Calculated properties

hybrid DFT (HSE06) run on Bi3ScO6 in R-3, interstitial H atom (H_{i}) finished: transition level above valence band (+1/-1) = 2.62 eV, transition level below conduction band (+1/-1) = 0.84 eV
DFT (r2SCAN) run on MnPd14Bi in P4/mmm finished: mean Bader charge (Mn) = 0.98 e, mean Bader charge (Pd) = -0.12 e, mean Bader charge (Bi) = 0.76 e
r2SCAN+rVV10 run on Sr2YbSbBr3 in P4/mmm finished: electrons per atom (filled shells, Sb 5p) = 4.7, band centre from the valence band top (filled shells, Sb 5p) = -2.34 eV, electrons per atom (filled shells, Br 4p) = 5.6, band centre from the valence band top (filled shells, Br 4p) = -5.22 eV
hybrid DFT (HSE06) run on Ca2Bi10O17 in P1 finished: calculated band gap = 3.47 eV
r2SCAN+rVV10 with HSE06 band edges run on Sn2TeSe6 in C2/m, Sb on the Te site (SbTe), growth conditions giving the lowest defect formation energy finished: formation energy with Fermi level at valence band top (charge +1) = 0.18 eV, formation energy with Fermi level at valence band top (charge 0) = 0.29 eV, formation energy with Fermi level at valence band top (charge -1) = 0.51 eV
r2SCAN+U run on Ni(VO)2(PO4)2 in P21/c, at 600 K finished: median free path (heat carriers) = 13 nm, median speed (heat carriers) = 3.5 km/s, median lifetime (heat carriers) = 3.1 ps
DFT (r2SCAN) run on Li4Sr4Ga3AlN8 in P-1 finished: electronic permittivity by r2SCAN = 5.48
hybrid DFT (HSE06) run on Ni2CoTeO6 in R3 finished: calculated least direct gap = 3.15 eV, calculated band gap with spin-orbit coupling = 3.08 eV
DFT (r2SCAN) run on TaNbCo in Fmmm finished: states at Fermi level with spin-orbit coupling = 0.81 per eV per atom, cohesive energy with spin-orbit coupling = 6.31 eV/atom
r2SCAN with HSE06 band edges run on NaVO2F2 in P21, O vacancy (Vac_{O}), site at 0.22 0.04 0.56, multiplicity 2, Wyckoff letter a (remark: further charges may be stable) finished: transition level above valence band (+2/+1) = 2.44 eV, transition level below conduction band (+2/+1) = 1.42 eV
PBEsol, under hydrostatic pressure run on orthorhombic GdFeO3 finished: bulk modulus = 180 GPa; vs experiment: bulk modulus = 182 GPa (GdFeO3-type perovskite, isothermal, from high-pressure compression)
DFT (r2SCAN) run on Ca2Al7 in R-3m finished: states at the Fermi level = 0.40 per eV per atom